Computed values

With PET-OMat-S (machine-learned potential), we obtain for CsK3In6 (I4mm) a frequency of the highest optical mode at Γ in the computed cell of 183.6 1/cm.
With HSE06, we obtain for RbK2YI6 (R-3) a frequency of the highest optical mode at Γ in the computed cell of 156.2 1/cm and an energy of mixing ΔE_mix (reference states: Rb3YI6 and K3YI6, both in space group R-3) of 2.100 meV atom⁻¹.
With HSE06, we obtain for CdGaPSe (R3m) a frequency of the highest optical mode at Γ in the computed cell of 347.2 1/cm.
With r²SCAN+D3(BJ), we obtain for SrMgCdAs2O8 (R3) a frequency of the highest optical mode at Γ in the computed cell of 922.7 1/cm.